## HfCrN₂ [P3̄m1]
PBEsol results
remark: another spin order may be lower
total spin moment: 2.32 μB/formula unit

## Cr₅Te₄Se₄ [C2/m]
r2SCAN results
total spin moment: 14.32 μB/formula unit

## BaEr₂NiO₅ [Immm]
v2-sregTM results
remark: other calculations of this phase find no net moment
total spin moment: 7.79 μB/formula unit

## DyCuAl₃ [I4mm]
revTPSS results
remark: 4f moments left out
total spin moment: 0.00 μB/formula unit

## Nb₃C₂As [P6₃/mmc]
r2SCAN results
total spin moment: 0.00 μB/formula unit

## Co₂Ni₂Ga₃ [R3]
r2SCAN results
total spin moment: 2.9 μB/formula unit

## NiTiF₆ [Fm3̄m]
PBE results
remark: other calculations of this phase find no net moment
total spin moment: 2.0 μB/formula unit

## HfSiO [Cmcm]
r2SCAN results
total spin moment: 0.00 μB/formula unit

## MoIrGa [F4̄3m]
r²SCAN+rVV10 results
total spin moment: 0.00 μB/formula unit

## Cu₁₂Ti₄SiO₁₆ [I23]
HSE06 results
total spin moment: 0.00 μB/formula unit

## PbInSeI [Pmn2₁]
r²SCAN+rVV10 results
total spin moment: 0.00 μB/formula unit

## LiMnO₃ [C2/m]
r²SCAN+U results
total spin moment: 0.00 μB/formula unit